First-principles data

[r2SCAN meta-GGA] LaO6PtRa2 (No. 225): EFG V_zz (Ra) = 0.00 ×10²¹ V/m², EFG V_zz (La) = 0.00 ×10²¹ V/m², EFG V_zz (Pt) = 0.00 ×10²¹ V/m², EFG V_zz (O) = 9.31 ×10²¹ V/m², O-site field-gradient asymmetry parameter = 0.00, unsigned quadrupole coupling constant (QCC) of O = 5.76 MHz
[r2SCAN meta-GGA] Fe2P2U (No. 139): plasma frequency = 3.52 eV, rms electron group velocity at E_F = 3.05 ×10⁵ m/s, product of resistivity and mean free path = 13.5 ×10⁻¹⁶ Ω m², minimum plasma frequency = 3.28 eV, Drude plasma energy (maximum over directions) = 3.94 eV, product of resistivity and electron mean free path along the most favourable axis = 11.2 ×10⁻¹⁶ Ω m²